Computed values

Crystal, Space group, System, measured, Theory, Result
pyrochlore Nd₂O₇Ru₂, -, -, -, DFT (r2SCAN), bulk-to-shear modulus ratio 2.34; longitudinal wave speed cL 6.64 km/s; shear wave velocity 3.47 km/s; average elastic wave velocity vm 3.88 km/s; characteristic Debye temperature Θ 495 K; minimum lattice thermal conductivity 1.4 W/(m·K)
Ce₃Cs₃PbTe₈, R3̄m, -, -, r2SCAN+rVV10, calculated band gap 0.0 eV
AuCa₂Pt, Amm2, "(010) facet, 7.8 Å slab", -, DFT (r2SCAN), work function φ 3.0 eV
Al₃CaLaO₇, Cmm2, -, -, DFT (r2SCAN), Raman shift of the strongest line 604 1/cm; area percentage of the strongest Raman peak 21; Raman efficiency (strongest line) 25 ×10⁻⁹ per cm per sr; summed Raman efficiency ΣS_i (all peaks) 120 ×10⁻⁹ per cm per sr; directionally averaged high-frequency permittivity 3.13
CaLa2Cu, P4/mmm, -, -, DFT (r2SCAN), total magnetic moment per atom 0.0 Bohr magnetons per atom
CdI2-type Cl₂V, -, -, bulk modulus = 22.5 GPa, r2SCAN+U+rVV10, K0 25 GPa
InSb₂Zn₂, I4/mmm, "(110) biaxial strain, ε = -2.4%", -, HSE12s, density of states N(E) averaged over approximately EF ± 0.2 eV 0.316 states/eV per atom; strain energy per atom 4.672 meV atom⁻¹; mean biaxial stress (tension positive) -1.046 GPa
CdCl2-type NiO₂, -, -, -, r2SCAN+U+rVV10, energy above the convex hull 173 meV atom⁻¹; theoretical density 4.73 g/cm³